Computed values

Crystal & Space group & Method & Result \\
\hline
Rb2NiO2 & I4/mmm & r2SCAN meta-GGA & unit cell volume (10 atoms) 225.8 Å³; volume per atom 22.58 Å³ \\
SrCoSb2S5 & P21/c & r2SCAN meta-GGA & cell volume V 1863 Å³; number of formula units Z 8 \\
Sn2BiSbTe5 & R3m & BEEF-vdW & volume of the unit cell (hexagonal axes, Z = 3) 985.3 Å³; volume per atom 36.49 Å³ \\
Ni3CuZn4 & I4/mmm & r2SCAN meta-GGA & unit-cell volume (16 atoms) 188.3 Å³ \\
LaIr2As2 & P4/nmm & GGA-PBE & volume of the conventional unit cell (10 atoms) 189.8 Å³ \\
ScTi3Mn4 & Im-3m & r2SCAN meta-GGA & volume of the unit cell 255.7 Å³; number of formula units Z 2; volume per atom 15.98 Å³ \\
NaTaO3 & Cmmm & SevenNet-l3i5 (machine-learned potential) & conventional cell volume (20 atoms) 263.3 Å³ \\
Sr4Mn3P5 & Amm2 & GGA-PBE & conventional cell volume (Z = 2) 544.3 Å³ \\